Simulation summary

formula  space group  system  functional  remark  result
InCrF6  R-3  -  r²SCAN+U  -  formation energy relative to the convex hull 0.0 meV/atom; calculated density 4.46 g cm⁻³
CaZn2Sb2  P-3m1, No. 164  -  HSE06 with spin–orbit coupling  -  a-axis Seebeck coefficient α_a (undoped, T = 300 K) -230 μV K⁻¹; a-axis Seebeck coefficient α_a (undoped, T = 600 K) -189 μV K⁻¹; a-axis Seebeck coefficient α_a (undoped, T = 900 K) -167 μV K⁻¹; Seebeck tensor component S_cc at 300 K without doping 405 μV K⁻¹; Seebeck tensor component S_cc at 600 K without doping 257 μV K⁻¹; Seebeck tensor component S_cc at 900 K without doping 194 μV K⁻¹
C7H4F2Se  P2_1/m, No. 11  P = 0.5 GPa  rVV10  -  electron effective mass 1.28 m0
AgHg3SbO6  R-3c, No. 167  -  r²SCAN  -  B/G 2.09; longitudinal sound velocity 3.04 km/s; transverse elastic wave velocity v_t 1.64 km/s; average speed of sound 1.83 km/s; Debye temp. 219 K; minimum lattice thermal conductivity 0.57 W m⁻¹ K⁻¹
CuOsF6  P-1, No. 2  -  r²SCAN+U  -  Os–F nearest-neighbor distance 1.89 Å; Cu–F nearest-neighbor distance 1.95 Å
Fm-3m NbN(100) on Fm-3m SrO(100)  -  -  r²SCAN+rVV10  -  d_min (film–substrate) 2.38 Å; potential step due to the interface dipole 1.69 eV
Tl4InCl5  I4, No. 79  -  r²SCAN+rVV10  -  formation energy relative to the convex hull 43 meV/atom; cohesive energy 3.00 eV/atom; calculated density 5.97 g cm⁻³; ΔH_f (incl. SOC) -1.066 eV/atom
Sc6ZnTe2  P-62m  -  r²SCAN+SOC  doubtful: it includes the strain energy of another functional's geometry  heat of formation -0.72 eV/atom